Simulation summary

When the (321) surface of LaZn11 [I41/amd] is calculated with r²SCAN, the surface energy is 1.18 J/m².
We ran r2SCAN+rVV10 with HSE06 band edges on Pm-3m RuAl(110) on F-43m VFeSb(110) (remark: this method failed a lab check: a barrier's change between two metals on one substrate) and found that its n-type SBH is 0.817 eV and its p-type SBH is 0.628 eV.